RhBiS(110) surface (#198), S termination above Rh, from the bulk band edges / HSE06 / surface electron affinity χ: 4.20 eV